Computed values

PBEsol run on BaSrNF [R3m] finished: lowest zone-centre optic mode frequency (negative when imaginary) = 84.86 cm^-1, mean linear expansion coefficient α at room temperature = 19.65 10⁻⁶/K, in-plane (⊥ c) coefficient of linear thermal expansion at room temperature = 18.29 10⁻⁶/K, αc at room temperature = 22.37 10⁻⁶/K, Grüneisen coefficient at a temperature of 300 K = 1.536, Cp (300 K) = 95.12 J/(mol K)
r²SCAN run on A15 RhV3 finished: ΔE_hull = 0.0 meV atom⁻¹, E_coh = 5.23 eV atom⁻¹, density of states at the Fermi level = 0.50 per eV per atom, bare Sommerfeld coefficient = 4.72 mJ/(mol K²), volumetric mass density = 7.94 g/cm^3; vs expt.: Sommerfeld coefficient 10.04 mJ/(mol K²)
r²SCAN+U run on Fe2HfO8Pa [I-4m2] finished: ΔE_hull = 159 meV atom⁻¹, density of states at the Fermi level = 0.28 per eV per atom, bare Sommerfeld coefficient = 8.0 mJ/(mol K²), volumetric mass density = 7.09 g/cm^3, formation energy E_f calculated with spin–orbit coupling (SOC) = -2.688 eV atom⁻¹
r²SCAN+U run on SrNiP2O7 [P21/c] finished: Cv(50 K) = 30 J/(mol K), Cv(100 K) = 79 J/(mol K), Cv(200 K) = 143 J/(mol K), Cv(298 K) = 182 J/(mol K), Cv(600 K) = 238 J/(mol K), Cv(1000 K) = 260 J/(mol K)
r²SCAN run on Ag3Al4AuSr2 [P-4m2] finished: ΔE_hull = 56 meV atom⁻¹, E_coh = 3.35 eV atom⁻¹, density of states at the Fermi level = 0.44 per eV per atom, bare Sommerfeld coefficient = 10.3 mJ/(mol K²), volumetric mass density = 6.11 g/cm^3, formation energy E_f calculated with spin–orbit coupling (SOC) = -0.362 eV atom⁻¹
r²SCAN run on AlCa2Ir2Zn [Ibam] finished: ΔE_hull = 78 meV atom⁻¹, E_coh = 4.47 eV atom⁻¹, density of states at the Fermi level = 0.27 per eV per atom, bare Sommerfeld coefficient = 3.78 mJ/(mol K²), volumetric mass density = 7.72 g/cm^3, formation energy E_f calculated with spin–orbit coupling (SOC) = -0.532 eV atom⁻¹
r²SCAN run on FeHfIrTi [F-43m] finished: ΔE_hull = 47 meV atom⁻¹, E_coh = 6.34 eV atom⁻¹, density of states at the Fermi level = 0.40 per eV per atom, bare Sommerfeld coefficient = 3.80 mJ/(mol K²), volumetric mass density = 12.67 g/cm^3, formation energy E_f calculated with spin–orbit coupling (SOC) = -0.637 eV atom⁻¹
r²SCAN run on NiCuZn2 [Fm-3m] finished: ΔE_hull = 13 meV atom⁻¹, E_coh = 3.04 eV atom⁻¹, density of states at the Fermi level = 0.37 per eV per atom, bare Sommerfeld coefficient = 3.52 mJ/(mol K²), volumetric mass density = 8.76 g/cm^3